BiMn3(BO3)4 [C2] / r²SCAN+U / elastic constant (C11) 241 GPa / elastic constant (C12) 166 GPa / elastic constant (C13) 94.6 GPa / elastic constant (C22) 365 GPa / elastic constant (C23) 84.1 GPa / elastic constant (C33) 166 GPa
trigonal FeScIrO₆ [No. 163], temperature: 600 K / r²SCAN+U / lattice thermal conductivity within one 100 nm grain (a) 2.4 W/(m K) / lattice thermal conductivity within one 100 nm grain (b) 2.4 W/(m K) / lattice thermal conductivity within one 100 nm grain (c) 2.1 W/(m K)